First-principles data

CrTiWO6 (P42nm); r²SCAN+U; one-dimensional rms displacement of Cr atoms at 298 K: 0.054 Å; one-dimensional rms displacement of Ti atoms at 298 K: 0.068 Å; one-dimensional rms displacement of W atoms at 298 K: 0.054 Å; one-dimensional rms displacement of O atoms at 298 K: 0.069 Å
SrCaPdO3 (#12); r²SCAN with spin–orbit coupling; band gap Eg including spin-orbit coupling (r2SCAN): 0.70 eV
AgCuGa2Te3S (#8), +1.5% biaxial strain parallel to (001); DFT-r2SCAN; volume per atom: 26.7 Å³ per atom
CaLaNS (#160); DFT-r2SCAN; elastic shear modulus: 40.1 GPa; E-modulus: 104 GPa; Poisson's ratio (μ): 0.29; crystal density: 4.50 g/cc; inverse volume compressibility: 84.2 GPa; AU: 0.40
CrTa2Se2S4 (R3m); r²SCAN+rVV10; electronic DOS at the Fermi energy: 0.39 per eV per atom
Ag2MgSiS4 (#121); GW (G0W0@r²SCAN); calculated minimum direct band gap: 3.01 eV; QP weight at the VBM: 0.77; quasiparticle residue at the bottom of the conduction band: 0.81; calculated fundamental gap including spin–orbit effects: 2.95 eV; calculated min. direct gap (incl. SOC): 2.98 eV
Hg3Te2Cl2 (I213), Hg and Te on each other's sites, charge: 0; r²SCAN+rVV10; close anti-site pair energy: 2.52 eV
Mg2Al2S3Te2 (#164); rev-vdW-DF2; bulk elastic modulus: 36 GPa